HfZr3S8 in Pmmm by PBEsol => wavenumber of the lowest-lying optical phonon at the Brillouin zone centre (negative if imaginary) -328.8 cm^-1